Within r²SCAN, Ca2Ge2TeSe3 in Pm, no. 6 is found to have a mean distance from Te to its 6 nearest neighbours of 3.048 Å and a mean distance from Se to its 6 nearest neighbours of 2.955 Å.